Computed values

Cu(CO)(HSO4) [P21/c] by r2SCAN+rVV10 → absolute value of the nuclear quadrupole coupling constant of sulfur 6.33 MHz, max. NQR freq. (S) 3.25 MHz
C20H14N4O4 [P-1] by r2SCAN+rVV10 shifted to the HSE06 gap → long-wavelength refractive index 2.04, ε_inf 4.15, refractive index at 589 nm 2.48, optical birefringence (λ → ∞) 0.975, birefringence Δn at 589 nm 1.874, lowest photon energy with direct absorption coefficient α_dir ≥ 1 μm⁻¹ 2.41 eV
C14H15NO7 [P21] by r2SCAN+rVV10 → electron effective mass along a 1.5 m_e
lutetium orthoaluminate [Imma] by r2SCAN + spin-orbit coupling → r2SCAN band gap with spin-orbit coupling 5.20 eV
NbGe [P213] by r²SCAN → interband ε_2 at 3 eV 14, interband ε_2 at 5 eV 12
Sr2Ag4ZnSn3 [P-4m2], V_Ag[0] center (site 2 of 3), simulation box of 30 atoms by vdW-DF3-opt2 → electronic DOS in a window of about ±0.4 eV centered on the Fermi energy 0.490 states/eV per atom
dirubidium tetraborate [P-1] by r²SCAN → B_0 49 GPa
Cu10CoNi [I4/mmm] by PBEsol+DMFT → maximum PM-phase persistent d-shell moment 1.450 μB, largest unscreened (instantaneous) d-shell local moment 1.777 μB, mass enhancement m*/m 4.127
Zn4Te3Se [P-43m], interstitial H by r2SCAN+rVV10 with HSE06 band edges → charge-state transition level (+1/−1) referenced to the VBM 1.16 eV, charge-state transition level (+1/−1) under the CBM 0.93 eV
Sb3AsS6, Te_S center (site 4 of 6) in a sheet, sublattice concentration 1/18 by LDA → IP 5.46 eV
Ir3ZnGa2 [P4/mmm] by r²SCAN → L* 73, a* 0.00, CIELAB b* 1, CIELAB chroma 1
InMoF6 [Fm-3m] by r2SCAN+U → distance to the convex hull 29 meV atom⁻¹, mass density 3.84 g cm⁻³